First-principles data

According to r2SCAN+U, monoclinic Na3Li2Cu3Ti4O12 (C2/m, no. 12) has a total spin moment of 0.00 μB/formula unit.